{"compound": "tetragonal AgLu₂Ge₂", "space_group": "P4/mbm, no. 127", "method": "PET-OMat-S (machine-learned potential)", "unit cell volume (10 atoms) [Å³]": 206.8, "volume per atom [Å³]": 20.68}
{"compound": "hexagonal IrAl₆Si₂", "space_group": "P-62m, no. 189", "method": "r²SCAN", "unit cell volume [Å³]": 143.5, "number of formula units Z": 1}
{"compound": "monoclinic LaCu₂O₄", "space_group": "C2/m, no. 12", "method": "r2SCAN+U", "unit cell volume [Å³]": 371.0, "number of formula units Z": 4}
{"compound": "tetragonal Pd₂NiSn", "space_group": "P4/mmm, no. 123", "method": "MS-B86bl", "unit cell volume (4 atoms) [Å³]": 59.27}
{"compound": "NaCl-type indium monophosphide", "method": "GGA-PBEsol", "unit cell volume (8 atoms) [Å³]": 162.5}
{"compound": "HfZrSbAs", "space_group": "P63mc", "method": "r²SCAN", "unit cell volume [Å³]": 176.3, "number of atoms in the cell": 8}
{"compound": "hcp metallic silver", "method": "EAM (force field)", "unit cell volume (2 atoms) [Å³]": 34.43, "volume per atom [Å³]": 17.21}
{"compound": "rhombohedral barium fluosilicate", "space_group": "R-3, no. 148", "method": "r2SCAN+D3(BJ)-ATM", "unit cell volume (hexagonal axes, 24 atoms) [Å³]": 318.9}
{"compound": "trigonal As₂SbTe₃", "space_group": "P3m1, no. 156", "method": "PBE+D3(BJ)", "unit cell volume [Å³]": 328.9, "number of formula units Z": 2, "volume per atom [Å³]": 27.41}
{"compound": "rhombohedral bismuth(III) oxychloride", "space_group": "R-3m, no. 166", "method": "r2SCAN+rVV10", "unit cell volume (hexagonal axes) [Å³]": 381.6, "number of atoms in the cell": 18}
{"compound": "rhombohedral lithium hydride", "space_group": "R3m, no. 160", "method": "r²SCAN", "unit cell volume (hexagonal axes) [Å³]": 98.39, "number of formula units Z": 6}
{"compound": "monoclinic ZrTiSi₂", "space_group": "P2₁/m, no. 11", "method": "GGA-PBEsol", "unit cell volume [Å³]": 127.8, "number of atoms in the cell": 8}
{"compound": "orthorhombic ScGa₂", "space_group": "Cmcm, no. 63", "method": "HSEsol", "unit cell volume [Å³]": 214.9, "number of atoms in the cell": 12}
{"compound": "rhombohedral Sc₈VN₆", "space_group": "R-3, no. 148", "method": "r2SCAN+rVV10", "unit cell volume (hexagonal axes) [Å³]": 615.1, "number of formula units Z": 3}
{"compound": "tetragonal BaEuCl₂F₂", "space_group": "P4mm, no. 99", "method": "r²SCAN", "unit cell volume (6 atoms) [Å³]": 128.5, "volume per atom [Å³]": 21.42}
{"compound": "monoclinic SnIrPtO₆", "space_group": "Cm, no. 8", "method": "rev-vdW-DF2", "unit cell volume [Å³]": 224.9, "number of atoms in the cell": 18, "volume per atom [Å³]": 12.49}
{"compound": "CdZnSe2", "space_group": "R3m", "method": "PBEsol+D3", "unit cell volume (hexagonal axes) [Å³]": 298.4, "number of atoms in the cell": 12}
{"compound": "monoclinic Ti₂Pt₆CuAg₃", "space_group": "Cm, no. 8", "method": "PET-OMAD-S (machine-learned potential)", "unit cell volume [Å³]": 359.2, "number of atoms in the cell": 24}
{"compound": "Bi2SbSe5", "space_group": "P2/c", "method": "r2SCAN+rVV10", "unit cell volume (64 atoms) [Å³]": 1824}
{"compound": "monoclinic C₈H₄N₂S₂", "space_group": "P2₁/c, no. 14", "method": "HSE06+D3", "unit cell volume (Z = 2) [Å³]": 386.3}
{"compound": "GaY3N4", "space_group": "Imm2", "method": "GGA-PBEsol", "unit cell volume [Å³]": 249.9, "number of formula units Z": 2}
{"compound": "orthorhombic tellurium(IV) oxide", "space_group": "Fdd2, no. 43", "method": "PET-MAD-S 1.6 (machine-learned potential)", "unit cell volume (24 atoms) [Å³]": 380.8}
{"compound": "CrB-type ScGa", "method": "r²SCAN", "unit cell volume (8 atoms) [Å³]": 159.3, "volume per atom [Å³]": 19.91}
{"compound": "CdAg6Al", "space_group": "P-6m2", "method": "GGA-PBEsol", "unit cell volume (8 atoms) [Å³]": 134.0, "volume per atom [Å³]": 16.75}
{"compound": "monoclinic La₃YLu₂Sb₃Bi₃", "space_group": "Cm, no. 8", "method": "PET-OMAD-S (machine-learned potential)", "unit cell volume [Å³]": 764.4, "number of atoms in the cell": 24}
{"compound": "monoclinic Ta₅Mo₁₁", "space_group": "Pm, no. 6", "method": "r²SCAN", "unit cell volume (Z = 1) [Å³]": 260.3}
{"compound": "Sn2PbZnSeTe3", "space_group": "Amm2", "method": "HSE", "unit cell volume (16 atoms) [Å³]": 502.8, "volume per atom [Å³]": 31.43}
{"compound": "orthorhombic La₂LuAl₃O₉", "space_group": "Cmmm, no. 65", "method": "GGA-PBE", "unit cell volume (30 atoms) [Å³]": 320.7, "volume per atom [Å³]": 10.69}
{"compound": "orthorhombic AgMnVSe₄", "space_group": "Imma, no. 74", "method": "r2SCAN+rVV10", "unit cell volume (28 atoms) [Å³]": 605.6}
{"compound": "orthorhombic CuGa₂AsSe₂", "space_group": "Cmc2₁, no. 36", "method": "PET-OMAD-S (machine-learned potential)", "unit cell volume (24 atoms) [Å³]": 533.6}
{"compound": "orthorhombic Ti₆HfV₂In₃", "space_group": "Cmmm, no. 65", "method": "PET-OMat-S (machine-learned potential)", "unit cell volume [Å³]": 435.6, "number of atoms in the cell": 24, "volume per atom [Å³]": 18.15}
{"compound": "corundum-type Mg₄Ta₂O₉", "method": "HSE", "unit cell volume (30 atoms) [Å³]": 322.6}